Q: What does RPBE give for the (111) surface of Mg4NiRh6As6 (space group P42/mmc)?
A: The DFT (RPBE) adsorption energy for H* is -0.25 eV, the ΔE_ads(CH3) at the RPBE level is 0.81 eV and the difference in adsorption energy (H minus CH3) calculated with the RPBE functional is -1.06 eV.

Task: estimate the r2SCAN+rVV10 shifted to the HSE06 gap result for BiInSe2 (space group R3m).
Answer: calculated absorption onset relative to the band gap 0.00 eV, threshold energy for direct absorption of 10 per micrometer 1.47 eV, α at 589 nm (direct transitions only) 59 per μm and η_max of an ideal 0.5 μm thick solar cell (direct transitions only) 18.4 %